Ca₂NI (R-3m)
functional: derived from diffusion Monte Carlo on cohesion (with LDA's fixed nodes, against r2SCAN+rVV10)
reduction in cohesive energy by diffusion Monte Carlo: 0.29 eV atom⁻¹

NaBeSb (P63/mmc)
functional: derived from diffusion Monte Carlo on cohesion (with LDA's fixed nodes, against r2SCAN)
reduction in cohesive energy by diffusion Monte Carlo: 0.16 eV atom⁻¹